formula  space group  method  result
AuAgF$_4$  I4/mcm  vdW-DF3-opt2  unit cell volume (24 atoms) 355.9 Å³
LiCsTeBr$_6$  P312  r2SCAN  unit cell volume 355.2 Å³; number of atoms in the cell 9